DFT results

ZnScAlSe3Te [#1] | r2SCAN meta-GGA | lowest ω_opt(Γ) (< 0 if imaginary): 63.86 cm-1 | average high-frequency dielectric constant: 6.287 | direction-averaged n(0): 2.507